According to r2SCAN, Nb5Al3 in I4/mcm has a mean Bader basin volume V_Bader of Nb of 18.2 Å^3.
At the r2SCAN level, the (130) N2Ti4Zn surface in Cmcm shows a r2SCAN molecular adsorption energy of H2O of -0.90 eV.